Computed values

Nb2 Pt1 S6 (space group C2/m), biaxial ε∥ = -2.4%, (001) plane by r2SCAN+D3(BJ) -> longest distance from Nb to its first shell of neighbours 2.616 Å, strain normal to the (001) plane 0.673 %